{"formula": "monoclinic La4Ni2In3", "sg": "P2/m", "xc": "r²SCAN", "E above hull [meV atom⁻¹]": 16, "cohesive energy E_c [eV/atom]": 4.12, "D(E_F) [per eV per atom]": 0.75, "unrenormalised electronic heat capacity coefficient [mJ/(mol K²)]": 15.93, "D_calc [g/cm³]": 7.08}
{"formula": "Sr2BN2Cl", "sg": "Pnma", "xc": "r²SCAN", "constant-volume heat capacity at 50 K [J/(mol K)]": 31.8, "constant-volume heat capacity at 100 K [J/(mol K)]": 70.2, "constant-volume heat capacity at 200 K [J/(mol K)]": 103.8, "constant-volume heat capacity at 298 K [J/(mol K)]": 118.2, "constant-volume heat capacity at 600 K [J/(mol K)]": 135.6, "constant-volume heat capacity at 1000 K [J/(mol K)]": 143.4}
{"formula": "monoclinic K2HfF6 (potassium hexafluorohafnate)", "sg": "C2/c", "xc": "r²SCAN", "phonon entropy S_ph(50 K) [J/(mol K)]": 23.4, "phonon entropy S_ph(100 K) [J/(mol K)]": 73.8, "phonon entropy S_ph(200 K) [J/(mol K)]": 168.3, "phonon entropy S_ph(298 K) [J/(mol K)]": 242.1, "phonon entropy S_ph(600 K) [J/(mol K)]": 387.0, "phonon entropy S_ph(1000 K) [J/(mol K)]": 498.6}
{"formula": "tetragonal Ba4Pd4Ga", "sg": "P42/n", "xc": "r²SCAN", "E above hull [meV atom⁻¹]": 66, "cohesive energy E_c [eV/atom]": 3.60, "D(E_F) [per eV per atom]": 0.55, "unrenormalised electronic heat capacity coefficient [mJ/(mol K²)]": 11.70, "D_calc [g/cm³]": 6.49}